r2SCAN+SOC run on AgCHfNb (space group P2/m, No. 10) finished: unit cell volume = 127.1 Å³, number of formula units Z = 2
PET-MAD-S 1.6 (machine-learned potential) run on Cu4Si2Ti3 (space group P-62m, No. 189) finished: unit-cell volume = 121.4 Å³, number of atoms in the cell = 9
r2SCAN run on Al3Th (space group P6_3/mmc, No. 194) finished: cell volume V = 169.9 Å³, number of formula units Z = 2
r2SCAN run on CsHPd (space group Cmcm, No. 63) finished: cell volume = 319.0 Å³, number of atoms in the cell = 12, volume per atom = 26.58 Å³
r2SCAN run on Rh2FeIn (space group P4/mmm) finished: unit cell volume (4 atoms) = 59.76 Å³, volume per atom = 14.94 Å³
r2SCAN run on Ca2H4Ru (space group I4/mmm, No. 139) finished: conventional cell volume (Z = 2) = 177.2 Å³
PET-OMat-S (machine-learned potential) run on BiCoSbY6 (space group P-6, No. 174) finished: volume of the unit cell = 246.0 Å³, number of atoms in the cell = 9
optB86b-vdW run on CaCu2GaGe (space group I4mm, No. 107) finished: unit-cell volume (Z = 2) = 175.6 Å³, volume per atom = 17.56 Å³
BEEF-vdW run on Sr2ScTaO6 (space group I4/m) finished: cell volume = 271.0 Å³, number of formula units Z = 2
PBEsol run on Sr2Ag2PAs (space group Amm2) finished: cell volume V = 279.6 Å³, number of formula units Z = 2, volume per atom = 23.30 Å³
HSE06 run on AuIr2Zn3 (space group P2/m, No. 10) finished: volume of the unit cell = 85.01 Å³, number of atoms in the cell = 6
r2SCAN run on AlLi2Mg6 (space group Fmmm, No. 69) finished: cell volume = 735.8 Å³, number of atoms in the cell = 36, volume per atom = 20.44 Å³
PBEsol run on FeCo2Ni (space group I-4m2) finished: conventional cell volume (8 atoms) = 84.49 Å³, volume per atom = 10.56 Å³
r2SCAN+U run on CaCrIO2 (space group C2/m, No. 12) finished: unit-cell volume = 416.2 Å³, number of formula units Z = 4
r2SCAN run on Be2F4Li3O4P (space group I-4, No. 82) finished: unit cell volume = 566.7 Å³, number of formula units Z = 4, volume per atom = 10.12 Å³
r2SCAN+U+rVV10 run on AgBr9K3Mn2 (space group P-3m1, No. 164) finished: conventional cell volume = 445.2 Å³, number of atoms in the cell = 15